DFT results

[PBEsol] Hf₄Mn (No. 87): formation energy = -0.1 eV/atom
[r2SCAN] CsO₇SbZn₄ (No. 186): formation energy = -1.7 eV/atom
[r2SCAN] Ni₃Sc₂Zn₂ (No. 166): formation energy = -0.4 eV/atom
[r2SCAN] CaBi2Ta2O9 (Cmc21): formation energy = -2.6 eV/atom